Computed values

r2SCAN+rVV10 gives Ac3 Cs3 Pa1 S8 in R-3m, rhombohedral a nearest neighbours (Pa–S) of 2.77 Å, a nearest neighbours (Ac–S) of 2.97 Å and a nearest neighbours (Cs–S) of 3.54 Å.